Computed values

Crystal	Space group	System	Theory	ΔE vs. the undeformed cell [meV per atom]	Mean in-plane stress (negative in compression) [GPa]
Au3Fe2Ir2Pt	No. 47	-0.8% biaxial strain parallel to (010)	MACE-MPA-0 (machine-learned potential)	1.341	-1.789